VIn3O6 (R3), no spin by PBEsol (remark: doubtful) → ΔE with respect to the FM-initialized state 415.7 meV per V atom